formula, symmetry, theory, result
Ta-Pd-Al compound TaPdAl2, "P4/mmm, #123", r²SCAN, quadrupole coupling size (Pd) 100 MHz; highest NQR line (Pd) 30.0 MHz; field gradient Vzz (Al) -1.03 ×10²¹ V/m²; field gradient's asymmetry (Al) 0.00; quadrupole coupling size (Al) 3.66 MHz; highest NQR line (Al) 1.10 MHz
In4C2SSe, I-4, HSE06, calculated smallest direct gap 1.307 eV; hole mass (harmonic mean over directions) 0.223 m_e